DFT results

1. monoclinic Bi1 Gd1 O6 Sr2 in P2₁/c, no. 14: r2SCAN shifted to the HSE06 gap long-wavelength index of refraction 2.00, ε∞ 4.00, index of refraction at 589 nm 2.06, Δn (long-wavelength limit) 0.014, birefringence at 589 nm 0.014, Abbe number Vd 23
2. tetragonal Be1 Mn1 Se2 in I4̄2d, no. 122: r2SCAN shifted to the HSE06 gap long-wavelength index of refraction 2.40, ε∞ 5.78, index of refraction at 589 nm 2.54, Δn (long-wavelength limit) 0.038, birefringence at 589 nm 0.047, Abbe number Vd 14